First-principles data

With PET-OMAD-S (machine-learned potential), we obtain for L12 TaCo₃ a cell volume of 46.20 Å³, a number of atoms in the cell of 4 and a volume per atom of 11.55 Å³.
With DFT-r2SCAN, we obtain for CdCuZn₂O₄ (P2/m) a cell volume (Z = 1) of 85.65 Å³.